{"compound": "Ta2VSe6", "space_group": "C2/m, #12", "method": "r²SCAN+rVV10", "theoretical E_g (with SOC) [eV]": 0.00}
{"compound": "AgAlSiTe4", "space_group": "I-4, #82", "method": "DD-RSH-CAM with spin-orbit coupling", "theoretical DD-RSH-CAM direct–fundamental gap difference E_g,dir − E_g [eV]": 0.74}